Simulation summary

| compound | symmetry | method | remark | result |
|---|---|---|---|---|
| InPt8 | No. 139 | DFT-r2SCAN | - | unit-cell volume 282.1 Å³; number of atoms in the cell 18 |
| lutetium oxychloride | No. 59 | r2SCAN+rVV10 | - | unit-cell volume 123.7 Å³; number of formula units Z 2 |
| Ta3Te | No. 63 | DFT-r2SCAN | - | unit-cell volume 784.3 Å³; number of formula units Z 8 |
| Pd2CdTe3 | No. 164 | r2SCAN+rVV10 | - | unit-cell volume 290.4 Å³; number of atoms in the cell 12 |
| DyH3 | P-3c1 | DFT-r2SCAN | - | unit-cell volume 227.3 Å³; number of formula units Z 6; volume per atom 9.470 Å³ |
| ScMgInGa | Pmmm | DFT-r2SCAN | - | unit-cell volume (Z = 1) 79.64 Å³; volume per atom 19.91 Å³ |
| PbSnF8 | C2/m | DFT-r2SCAN | - | unit-cell volume (Z = 2) 290.6 Å³ |
| BiIn2Au3 | No. 12 | PET-OMAD-S (machine-learned potential) | - | unit-cell volume 259.8 Å³; number of formula units Z 2; volume per atom 21.65 Å³ |
| VNaP2S7 | No. 5 | DFT-PBE | - | unit-cell volume (Z = 2) 584.9 Å³; volume per atom 26.58 Å³ |
| delta-tungsten carbide | - | MACE-MPA-0 (machine-learned potential) | - | unit-cell volume 20.47 Å³; number of formula units Z 1 |
| Mn3CuTe3Br | No. 194 | DFT-r2SCAN | - | unit-cell volume 393.3 Å³; number of formula units Z 2 |
| Sn2CoPd9 | No. 123 | SevenNet-0 (machine-learned potential) | - | unit-cell volume 191.6 Å³; number of formula units Z 1 |
| ZrTaRu2 | P4/mmm | DFT-HSE06 | - | unit-cell volume 65.43 Å³; number of formula units Z 1; volume per atom 16.36 Å³ |
| YCs2P2S7 | No. 5 | r2SCAN+rVV10 | - | unit-cell volume 1284 Å³; number of atoms in the cell 48; volume per atom 26.76 Å³ |
| PbZnAg2S4 | No. 121 | DFT-PBE | - | unit-cell volume 389.7 Å³; number of formula units Z 2; volume per atom 24.36 Å³ |
| W4RuSn3Cu24S32 | No. 121 | DFT-r2SCAN | - | unit-cell volume 2372 Å³; number of atoms in the cell 128 |
| CuAuO | No. 67 | DFT-PBEsol | doubtful | unit-cell volume (Z = 4) 177.7 Å³; volume per atom 14.81 Å³ |
| AlMg3ScO6 | No. 160 | MACE-MPA-0 (machine-learned potential) | - | unit-cell volume (hexagonal axes) 382.9 Å³; number of atoms in the cell 33 |
| MoWS4 | No. 187 | PBE+D3(BJ) | - | unit-cell volume 104.2 Å³; number of formula units Z 1; volume per atom 17.37 Å³ |
| AgV3O8 | C2/m | DFT-r2SCAN | - | unit-cell volume 334.1 Å³; number of formula units Z 2; volume per atom 13.92 Å³ |
| ZrHfGe2As2 | No. 99 | OFR2 | - | unit-cell volume 110.1 Å³; number of formula units Z 1 |
| Nb3TaNd4O16 | No. 3 | DFT-r2SCAN | - | unit-cell volume 320.9 Å³; number of formula units Z 1 |
| TiNbO4 | P21/c | DFT-r2SCAN | - | unit-cell volume 134.4 Å³; number of formula units Z 2; volume per atom 11.20 Å³ |
| GaCu3 | No. 225 | WC | - | unit-cell volume (Z = 4) 195.3 Å³; volume per atom 12.20 Å³ |
| AlCrCl6 | No. 146 | DFT (LDA) | - | unit-cell volume (hexagonal axes) 479.2 Å³; number of formula units Z 3; volume per atom 19.96 Å³ |
| ordered GaTe0.5Se0.5 | No. 160 | rVV10 | - | unit-cell volume (hexagonal axes) 342.2 Å³; number of atoms in the cell 12; volume per atom 28.52 Å³ |
| NbTeI | No. 12 | r2SCAN+rVV10 | - | unit-cell volume 349.7 Å³; number of formula units Z 4 |
| Cr5SiB2 | No. 140 | DFT-PBEsol | - | unit-cell volume (Z = 4) 314.6 Å³ |
| Bi2La4O | No. 139 | r2SCAN+rVV10 | - | unit-cell volume 415.8 Å³; number of formula units Z 2 |
| NiPtCoFe | No. 47 | EAM (force field) | - | unit-cell volume (4 atoms) 46.91 Å³ |
| Ta4Ti4TeSe3 | No. 107 | r2SCAN+rVV10+SOC | - | unit-cell volume (24 atoms) 463.6 Å³; volume per atom 19.31 Å³ |
| GaAlB2O6 | No. 148 | DFT-r2SCAN | - | unit-cell volume (hexagonal axes) 246.9 Å³; number of formula units Z 3; volume per atom 8.230 Å³ |